Computed values

HfZrPd12In2 [I4/mmm]; WC; density of states within about 0.4 eV of the Fermi energy: 0.464 states/eV per atom
tetragonal SrCuIn3 [I4mm, tetragonal], Fe_Cu center, 1 in 5; r²SCAN; density of states within about 0.4 eV of the Fermi energy: 0.391 states/eV per atom; DOS spin polarization near E_F: -6.17 %; highest spin magnetic moment among all atomic sites: 3.032 μB
tetragonal Ti2Nb5Mo [I4/mmm, tetragonal]; MS0; density of states within about 0.4 eV of the Fermi energy: 1.424 states/eV per atom
tetragonal NbW [P4/mmm, tetragonal]; LDA; density of states within about 0.4 eV of the Fermi energy: 0.700 states/eV per atom
monoclinic LaZnHfAs3 [P21/m, monoclinic], -1.2% uniaxial strain along [001]; GGA-PBEsol; density of states within about 0.4 eV of the Fermi energy: 0.155 states/eV per atom; strain energy: 1.070 meV/atom; uniaxial normal stress (compression negative): -1.267 GPa
antiperovskite Sc3InN, Lu_In center, 25% Lu; GGA-PBEsol (remark: doubtful: the average over energy may be far from the value at the Fermi level itself, and can even change the other way); density of states within about 0.4 eV of the Fermi energy: 0.767 states/eV per atom
cubic CsCoBr3 [Pm-3m, cubic]; GGA-PBEsol (remark: not the ground state); density of states within about 0.4 eV of the Fermi energy: 0.931 states/eV per atom; DOS spin polarization near E_F: -71.61 %; G_H: 15.22 GPa; Young's modulus (Voigt–Reuss–Hill average): 39.28 GPa; highest spin magnetic moment among all atomic sites: 2.107 μB; ν_H: 0.290
tetragonal MgRh4Ge6 [I-42m, tetragonal], neutral N_i center, 33-atom cell; r²SCAN; density of states within about 0.4 eV of the Fermi energy: 0.212 states/eV per atom
monoclinic Nb2CoSi2 [C2/m, monoclinic]; r2SCAN+rVV10; density of states within about 0.4 eV of the Fermi energy: 0.518 states/eV per atom
cubic Ti6ZnBi [Pm-3, cubic]; r2SCAN+SOC; density of states within about 0.4 eV of the Fermi energy: 1.310 states/eV per atom
orthorhombic CuAsSe [Pnma, orthorhombic], Si_As center, 1 in 8; r²SCAN; density of states within about 0.4 eV of the Fermi energy: 0.191 states/eV per atom
monoclinic Mg2Au4Sn [C2/m, monoclinic]; AM05; density of states within about 0.4 eV of the Fermi energy: 0.305 states/eV per atom
hexagonal HfCo2Ga [P63/mmc, hexagonal], W_Hf center, 12.5% W; r2SCAN+rVV10; density of states within about 0.4 eV of the Fermi energy: 0.998 states/eV per atom
CoPtSe4 [P2/m]; r2SCAN+rVV10; density of states within about 0.4 eV of the Fermi energy: 0.348 states/eV per atom
Fe3Co2Ni [P2/m]; r²SCAN (remark: doubtful: it relaxed to a cell whose proportions differ from the given one's by over 8%); density of states within about 0.4 eV of the Fermi energy: 0.773 states/eV per atom; DOS spin polarization near E_F: -65.21 %; highest spin magnetic moment among all atomic sites: 3.094 μB
orthorhombic Ti2NbAl9 [Fmmm, orthorhombic]; r2SCAN+rVV10; density of states within about 0.4 eV of the Fermi energy: 0.334 states/eV per atom